According to r2SCAN with HSE06 band edges, Zr_Y in YCuW₂O₈ (No. 2) (remark: further charges may be stable) has a zero-phonon line (ZPL) for hole capture at q = 0 of 1.68 eV, a structural relaxation energy after a defect of charge 0 captures a hole of 0.55 eV, a mean energy of the phonons coupled to hole capture by a centre of charge 0 of 69 meV, a lower bound on the Huang–Rhys factor S for hole capture in charge state 0 of 7.9, a classical barrier ΔE$_{b}$ for non-radiative hole capture in the 0 charge state of 0.59 eV and a PL band maximum ħω_max for radiative capture of a VBM hole in charge state 0 of 1.13 eV. According to r2SCAN with HSE06 band edges, a Li-for-Hg substitution (Li$_\text{Hg}$) in Na$_{2}$HgO$_{2}$ (I4/mmm) (remark: further charges may be stable) has a ZPL position for electron capture by a center of charge 0 of 1.16 eV, a reorganisation energy λ for electron capture by a centre of charge 0 of 0.61 eV, an average phonon energy for electron capture in charge state 0 of 40 meV, a lower bound on the electron–phonon coupling strength (Huang–Rhys S) for electron capture at defect charge 0 of 15.1, a classical electron capture barrier ΔE$_{b}$ (initial charge 0) of 0.13 eV and a free-to-bound emission peak (radiative electron capture, initial q = 0) of 0.55 eV. According to r2SCAN with HSE06 band edges, Sb on Ge's site in KGeO(PO4) (Pna21) (site 4a at 0.13 0.5 0.56) has a zero-phonon line (ZPL) for hole capture at q = -1 of 3.67 eV, a structural relaxation energy after a defect of charge -1 captures a hole of 1.63 eV, a mean energy of the phonons coupled to hole capture by a centre of charge -1 of 64 meV, a classical barrier ΔE$_{b}$ for non-radiative hole capture in the -1 charge state of 0.64 eV, a PL band maximum ħω_max for radiative capture of a VBM hole in charge state -1 of 2.04 eV and an emission FWHM at 300 K for hole capture in charge state -1 of 0.83 eV. According to r2SCAN with HSE06 band edges, interstitial O (O$_\text{i}$) in perovskite BaSnO$_{3}$ has a ZPL position for electron capture by a center of charge +1 of 1.79 eV, a reorganisation energy λ for electron capture by a centre of charge +1 of 0.81 eV, an average phonon energy for electron capture in charge state +1 of 98 meV, a lower bound on the electron–phonon coupling strength (Huang–Rhys S) for electron capture at defect charge +1 of 8.3, a classical electron capture barrier ΔE$_{b}$ (initial charge +1) of 0.30 eV and a free-to-bound emission peak (radiative electron capture, initial q = +1) of 0.98 eV. According to r2SCAN with HSE06 band edges, an O monovacancy (V$_\text{O}$) in triclinic CaGe$_{2}$O$_{5}$ (atomic position 2i: 0.07, 0.93, 0.25) (remark: further charges may be stable) has a zero-phonon line (ZPL) for hole capture at q = 0 of 2.81 eV, a structural relaxation energy after a defect of charge 0 captures a hole of 1.45 eV, a mean energy of the phonons coupled to hole capture by a centre of charge 0 of 51 meV, a lower bound on the Huang–Rhys factor S for hole capture in charge state 0 of 28.4, a classical barrier ΔE$_{b}$ for non-radiative hole capture in the 0 charge state of 0.32 eV and a PL band maximum ħω_max for radiative capture of a VBM hole in charge state 0 of 1.36 eV. At the r2SCAN with HSE06 band edges level, a Mg-for-In substitution (Mg$_\text{In}$) in In$_{3}$PO$_{4}$ (P6$_{3}$) shows a zero-phonon line (ZPL) for hole capture at q = 0 of 0.68 eV, a structural relaxation energy after a defect of charge 0 captures a hole of 0.68 eV, a mean energy of the phonons coupled to hole capture by a centre of charge 0 of 18 meV, a lower bound on the Huang–Rhys factor S for hole capture in charge state 0 of 37.6 and a classical barrier ΔE$_{b}$ for non-radiative hole capture in the 0 charge state of 0.00 eV. At the r2SCAN with HSE06 band edges level, Na vacancy in Na6MgS4 (P63mc) (site 6c at 0.47 0.53 0.33) (remark: further charges may be stable) shows a ZPL position for electron capture by a center of charge 0 of 2.47 eV, a reorganisation energy λ for electron capture by a centre of charge 0 of 0.95 eV, an average phonon energy for electron capture in charge state 0 of 27 meV, a lower bound on the electron–phonon coupling strength (Huang–Rhys S) for electron capture at defect charge 0 of 35.1, a classical electron capture barrier ΔE$_{b}$ (initial charge 0) of 0.60 eV and a free-to-bound emission peak (radiative electron capture, initial q = 0) of 1.52 eV. According to r2SCAN with HSE06 band edges, a Li-for-Sn substitution (Li$_\text{Sn}$) in rutile SnO$_{2}$ (P4$_{2}$/mnm) (remark: further charges may be stable) has a ZPL position for electron capture by a center of charge -2 of 0.72 eV, an average phonon energy for electron capture in charge state -2 of 53 meV and a classical electron capture barrier ΔE$_{b}$ (initial charge -2) of 0.03 eV. At the HSE level, a Sb-for-Si substitution (Sb$_\text{Si}$) in α-quartz SiO$_{2}$ (P3$_{2}$21) shows a zero-phonon line (ZPL) for hole capture at q = -1 of 4.13 eV, a structural relaxation energy after a defect of charge -1 captures a hole of 1.57 eV, a mean energy of the phonons coupled to hole capture by a centre of charge -1 of 68 meV, a classical barrier ΔE$_{b}$ for non-radiative hole capture in the -1 charge state of 1.04 eV, a PL band maximum ħω_max for radiative capture of a VBM hole in charge state -1 of 2.56 eV and an emission FWHM at 300 K for hole capture in charge state -1 of 0.83 eV. According to DD-RSH-CAM, Li on Y's site in cubic Y2O3 (Ia-3) (site 8a at 0 0 0) has a ZPL position for electron capture by a center of charge -1 of 4.40 eV, a reorganisation energy λ for electron capture by a centre of charge -1 of 1.40 eV, an average phonon energy for electron capture in charge state -1 of 50 meV, a lower bound on the electron–phonon coupling strength (Huang–Rhys S) for electron capture at defect charge -1 of 28.2, a classical electron capture barrier ΔE$_{b}$ (initial charge -1) of 1.61 eV and a free-to-bound emission peak (radiative electron capture, initial q = -1) of 3.00 eV. According to r2SCAN with HSE06 band edges, a N-for-O substitution (N$_\text{O}$) in periclase (MgO) has a ZPL position for electron capture by a center of charge 0 of 3.91 eV, an average phonon energy for electron capture in charge state 0 of 72 meV and a free-to-bound emission peak (radiative electron capture, initial q = 0) of 2.76 eV. At the r2SCAN+rVV10 with HSE06 band edges level, a Ti monovacancy (V$_\text{Ti}$) in BaSrTiS$_{4}$ (P2$_{1}$/m) (remark: further charges may be stable) shows a zero-phonon line (ZPL) for hole capture at q = +1 of 1.61 eV. At the r2SCAN with HSE06 band edges level, Ti on the Sr site (Ti$_\text{Sr}$) in cubic perovskite SrTiO$_{3}$ (remark: further charges may be stable; The perfect crystal gains by a distortion that a defect or a carrier set off in another calculation, so it is probably unstable at 0 K, and these numbers are for the undistorted form) shows a zero-phonon line (ZPL) for hole capture at q = +1 of 2.64 eV, a structural relaxation energy after a defect of charge +1 captures a hole of 0.85 eV, a mean energy of the phonons coupled to hole capture by a centre of charge +1 of 68 meV, a lower bound on the Huang–Rhys factor S for hole capture in charge state +1 of 12.6, a classical barrier ΔE$_{b}$ for non-radiative hole capture in the +1 charge state of 0.93 eV and a PL band maximum ħω_max for radiative capture of a VBM hole in charge state +1 of 1.78 eV. According to r2SCAN with HSE06 band edges, As on the Al site (As$_\text{Al}$) in Al$_{5}$As$_{3}$S$_{3}$ (Pmm2) (Wyckoff position 1a (0, 0, 0)) (remark: further charges may be stable) has a ZPL position for electron capture by a center of charge +1 of 1.26 eV, a reorganisation energy λ for electron capture by a centre of charge +1 of 0.23 eV, an average phonon energy for electron capture in charge state +1 of 36 meV, a lower bound on the electron–phonon coupling strength (Huang–Rhys S) for electron capture at defect charge +1 of 6.3, a classical electron capture barrier ΔE$_{b}$ (initial charge +1) of 1.16 eV and a free-to-bound emission peak (radiative electron capture, initial q = +1) of 1.03 eV. At the r2SCAN with HSE06 band edges level, Pt on the Sn site (Pt$_\text{Sn}$) in Ca$_{2}$PtSnO$_{6}$ (P2$_{1}$/c) shows a zero-phonon line (ZPL) for hole capture at q = -1 of 2.37 eV, a structural relaxation energy after a defect of charge -1 captures a hole of 0.35 eV, a mean energy of the phonons coupled to hole capture by a centre of charge -1 of 55 meV, a lower bound on the Huang–Rhys factor S for hole capture in charge state -1 of 6.4, a classical barrier ΔE$_{b}$ for non-radiative hole capture in the -1 charge state of 2.87 eV and a PL band maximum ħω_max for radiative capture of a VBM hole in charge state -1 of 2.01 eV. At the r2SCAN+rVV10 with HSE06 band edges level, a C monovacancy (V$_\text{C}$) in C$_{8}$H$_{8}$O$_{2}$ (P2$_{1}$/c) (at (0.16, 0.02, 0.38) on a 4e lattice site) shows a ZPL position for electron capture by a center of charge +1 of 3.50 eV, a reorganisation energy λ for electron capture by a centre of charge +1 of 0.33 eV, an average phonon energy for electron capture in charge state +1 of 151 meV, a classical electron capture barrier ΔE$_{b}$ (initial charge +1) of 7.67 eV, a free-to-bound emission peak (radiative electron capture, initial q = +1) of 3.17 eV and an emission FWHM at 300 K for electron capture in charge state +1 of 0.52 eV.